* triclinic NiNb2O6 [P1]: r²SCAN+U shifted to the HSE06 gap principal refractive index at 589 nm (axis inclined 24° to c) 2.20, refractive index at 589 nm in a direction 55° from the b axis 2.47, refractive index at 589 nm in a direction 51° from the a axis 2.52
* orthorhombic InGa3P3As [Amm2]: MACE-MPA-0+D3(BJ) (machine-learned potential) lowest ω_opt(Γ) (< 0 if imaginary) 63.60 1/cm
* GeAs2Se4 [R-3m], holes: r²SCAN with spin–orbit coupling (remark: The undoped crystal's own electrons and holes change the coefficient by 10 μV/K or more up to 10¹⁸ per cm³ at 600 K and up to 10¹⁹ at 900 K, and the second set's often at heavier doping and lower temperature too. Those values, of which some even have their sign reversed, hang on the gap, and on giving electrons and holes the same relaxation time. r2SCAN usually makes a gap too narrow. HSE06 gives these bands a gap of 0.75 eV) thermopower S with 1e+18 carriers/cm³ at 600 K 499 uV/K, thermopower S with 1e+19 carriers/cm³ at 600 K 474 uV/K, thermopower S with 1e+20 carriers/cm³ at 600 K 283 uV/K, thermopower S with 1e+21 carriers/cm³ at 600 K 114 uV/K
* PbTh3O8 [P4/nbm]: HSE06 E_f -3.18 eV/atom
* monoclinic K2LaUS4 [P2/m]: HSE06 calculated smallest valence-to-conduction band separation at the same k-point 0.87 eV
* orthorhombic Al4CO4 [Cmc2_1], F substituting for O, site 4a at 0 0.44 0.7, in the growth that favours it most: r²SCAN with HSE06 band edges defect formation energy ΔH_D,q (q = +1, E_F = E_V) -2.37 eV, defect formation energy ΔH_D,q (q = -1, E_F = E_V) 6.81 eV
* Sc4Ge3 [I-43d]: r2SCAN shear modulus 55.5 GPa, tensile modulus 137 GPa, ν 0.24, density 4.69 g/cc, incompressibility K 87.4 GPa, universal anisotropy index A^U 0.23
* rhombohedral Cd2Zn3S3Te2 [R3m], on the lattice of Mg2Zn3S3Te2: r2SCAN calculated electronic band gap 0.91 eV
* hexagonal Ti4NiInN2 [P-6m2]: r2SCAN maximum ρλ over the transport axes 62.9 ×10⁻¹⁶ Ω m², spin polarisation of the current 2 %
* I-42d AgAlSe2(103) on I-42d CuAlTe2(103), fit 3: r²SCAN+rVV10 with HSE06 band edges (remark: not checked against measurements) valence-band edge of AgAlSe2 above that of CuAlTe2 -0.98 eV, conduction-band edge of AgAlSe2 above that of CuAlTe2 -0.78 eV
* orthorhombic KVO2(HPO4) [Pbca]: r2SCAN electron band mass 5.60 mₑ
* orthorhombic KPdNb3O9 [Pnc2]: r2SCAN net magnetization 0.00 μB/atom
* trigonal BaMn2Bi2 [P-3m1]: HSE06 calculated smallest valence-to-conduction band separation at the same k-point 0.98 eV
* Sc2VZnN [P4/mmm]: PBEsol lowest ω_opt(Γ) (< 0 if imaginary) 121.0 1/cm
* hexagonal Zr2Ta3Ir [P6_3/mmc], neutral Zr vacancy, 36-atom cell: r2SCAN average outward displacement of the defect's nearest neighbors -0.002 Å, greatest distance moved by any host atom 0.045 Å
* monoclinic U2Cm3O10 [Cm]: r²SCAN+U minimum U–O interatomic distance 2.15 Å, Cm–O nearest-neighbor distance 2.37 Å